Simulation summary

tetragonal MoO₂ | DFT (PBEsol) | unit-cell volume: 67.31 Å³ | number of atoms in the cell: 6 | volume per atom: 11.22 Å³